Computed values

[DFT-r2SCAN] orthorhombic Sb2O3 in Pccn, No. 56: vibrational entropy (50 K) = 18.5 J/(mol K), vibrational entropy (100 K) = 45.5 J/(mol K), vibrational entropy (200 K) = 92.0 J/(mol K), vibrational entropy (298 K) = 129.0 J/(mol K), vibrational entropy (600 K) = 205.5 J/(mol K), vibrational entropy (1000 K) = 266.5 J/(mol K) [expt.: standard entropy 123 J/(mol K) (valentinite, 298.15 K)]